Simulation summary

formula & space group & system & functional & surface semilocal ionisation energy [eV] & surface semilocal electron affinity [eV] \\
\hline
Y2Sc2C3 & I213 & (100) surface & r²SCAN+rVV10 & 2.90 & 2.10 \\